Formula  Space group  Functional  Remark  Total magnetic moment [μB per formula unit]
Rb4MoSe2S2  Cmm2  GGA-PBEsol  another spin order may be lower  2.00
nickel iridium beryllium boride Ni2Ir2Be3B  Cmmm  GGA-PBE  -  0.00